compound  symmetry  functional  remark  result
K₂P₇I₁₁  P1  r²SCAN+rVV10  -  volume of the conventional unit cell (20 atoms) 782.0 Å³
Pb2HgSnTe4  R3m  DFT-PBEsol  -  unit cell volume (hexagonal axes, Z = 3) 748.3 Å³; volume per atom 31.18 Å³
Hf₄Hg₄C₃  R3̄m  DFT-r2SCAN  -  conventional cell volume (hexagonal axes) 560.7 Å³; number of atoms in the cell 33; volume per atom 16.99 Å³
AlInSbBi  Pmm2  DFT-HSE06  -  unit cell volume 133.9 Å³; number of atoms in the cell 4
CsCdPdBr₆  C2  r²SCAN+rVV10  -  unit cell volume 655.0 Å³; number of atoms in the cell 18
caesium hexafluorohafnate  C2/c  DFT-r2SCAN  -  volume of the conventional unit cell 636.8 Å³; number of atoms in the cell 36; volume per atom 17.69 Å³
carbon dioxide  Pbcn  r²SCAN+D4  -  cell volume (Z = 4) 171.8 Å³
zirconium monosulfide  P6₃/mmc  DFT-r2SCAN  -  cell volume V (Z = 2) 70.85 Å³
Pt₂Cu₂Al  I4/mmm  SevenNet-l3i5 (machine-learned potential)  doubtful: it relaxed to a cell whose proportions differ from the given one's by over 8%  unit cell volume (Z = 2) 137.3 Å³; volume per atom 13.73 Å³
bismuth(I) iodide  Pm3̄m  PBE+D3(BJ)  -  conventional cell volume 62.96 Å³; number of formula units Z 1
silver aluminum ditelluride  Pmn2₁  MS1  -  unit-cell volume (8 atoms) 245.0 Å³
Al₃InP₂As₂  Pmm2  GFN1-xTB (tight binding)  -  unit-cell volume 181.1 Å³; number of formula units Z 1
Zr₆FeCd₅  Immm  PET-OMat-S (machine-learned potential)  -  unit cell volume (24 atoms) 504.5 Å³
cesium metazirconate  Cmcm  r²SCAN+rVV10  -  cell volume (Z = 4) 607.9 Å³
Ti₂VC₃  Immm  DFT-r2SCAN  -  volume of the unit cell (Z = 2) 116.2 Å³
Al2AsSb  P3m1  PET-OMAD-S (machine-learned potential)  -  volume of the conventional unit cell 103.6 Å³; number of formula units Z 1
hexagonal zinc(II) sulfide  -  PET-MAD-S 1.6 (machine-learned potential)  -  unit cell volume (Z = 2) 78.43 Å³
La₃Ag₂NiSn₃  P6̄2m  DFT-r2SCAN  -  volume of the conventional unit cell (Z = 1) 223.7 Å³; volume per atom 24.86 Å³
InAsS4  I-4  PET-OMAD-S+D3(BJ) (machine-learned potential)  doubtful: it relaxed to a cell whose proportions differ from the given one's by over 8%  volume of the unit cell (Z = 2) 277.3 Å³
Nd₃FeAlS₇  P6₃  DFT-PBE  -  cell volume (24 atoms) 517.7 Å³
cerium tetraboride  P4/mbm  vdW-DF3-opt2  -  unit-cell volume (Z = 4) 208.0 Å³; volume per atom 10.40 Å³
LiGaO2  Pna21  SevenNet-l3i5 (machine-learned potential)  -  volume of the conventional unit cell (Z = 4) 179.9 Å³; volume per atom 11.24 Å³
BaGeCl4  P4/nmm  rev-vdW-DF2  -  conventional cell volume (12 atoms) 320.5 Å³
fcc titanium  -  SCAN  -  volume of the unit cell 69.24 Å³; number of atoms in the cell 4